DFT results

Ce2N2Te (P-3m1)
functional: PET-OMat-S (machine-learned potential)
cell volume (5 atoms): 102.3 Å³

Ba2O (P4/nmm)
functional: HSE06
unit-cell volume: 250.7 Å³
number of atoms in the cell: 6
volume per atom: 41.78 Å³

Na4B2O5 (C2/c)
functional: r²SCAN
conventional cell volume: 491.9 Å³
number of atoms in the cell: 44

Sn3Ge3Se3TeS2 (Amm2)
functional: PET-OMAD-S (machine-learned potential)
volume of the conventional unit cell (Z = 2): 577.7 Å³

Ba3ZnP2S (P4/mmm)
functional: PBE+D3(BJ)
unit cell volume (7 atoms): 228.3 Å³

4Hb-tantalum(IV) sulfide
functional: r2SCAN+rVV10
unit cell volume: 232.1 Å³
number of atoms in the cell: 12

SrVAs2 (P21/c)
functional: vdW-DF-cx
cell volume V: 422.3 Å³
number of atoms in the cell: 16

YCuSi2 (Cmcm)
functional: r²SCAN
conventional cell volume: 269.1 Å³
number of atoms in the cell: 16

WS2O (P4/mmm)
functional: PBEsol
unit-cell volume: 82.44 Å³
number of atoms in the cell: 4

HfTiPd6 (P4/mmm)
functional: PET-OMat-S (machine-learned potential)
unit-cell volume (16 atoms): 249.6 Å³

RhGeO4 (Cmmm)
functional: r²SCAN
cell volume: 119.3 Å³
number of formula units Z: 2

Mn3Co3Ga2 (Pmmm)
functional: r²SCAN
conventional cell volume: 102.1 Å³
number of atoms in the cell: 8
volume per atom: 12.76 Å³